Calculated properties

At the r²SCAN level, AgBa$_2$Pd$_6$Sb in No. 12 shows a DOS at E$_F$ of 0.36 per eV per atom.
At the r2SCAN+rVV10 level, AuCl$_5$Ga in No. 15 shows a DOS at E$_F$ of 0.059 per eV per atom.
According to r²SCAN, Hf$_6$Sb$_2$Zn in No. 189 has a DOS at E$_F$ of 0.38 per eV per atom.
At the r²SCAN level, Sr2Pd3Ge in R-3m shows a DOS at E$_F$ of 0.43 per eV per atom.
According to r²SCAN, PtAu3Zn8 in Fmmm has a DOS at E$_F$ of 0.32 per eV per atom.
According to r²SCAN, HfMn$_2$Si$_2$ in No. 139 has a DOS at E$_F$ of 0.38 per eV per atom.
According to r²SCAN, Ti2Rh6B in Fm-3m has a DOS at E$_F$ of 0.56 per eV per atom.
According to r²SCAN, Ce$_2$La$_3$N$_6$Pu in No. 12 has a DOS at E$_F$ of 0.55 per eV per atom.
According to r²SCAN, Ca5Y in P4/mmm has a DOS at E$_F$ of 1.09 per eV per atom.
According to r²SCAN, Nb$_5$Ru$_6$Sb in No. 71 has a DOS at E$_F$ of 0.68 per eV per atom.
At the r²SCAN level, La2AuZn in Pmma shows a DOS at E$_F$ of 0.78 per eV per atom.
At the r²SCAN level, As$_2$Pd$_6$Sr in No. 123 shows a DOS at E$_F$ of 0.61 per eV per atom.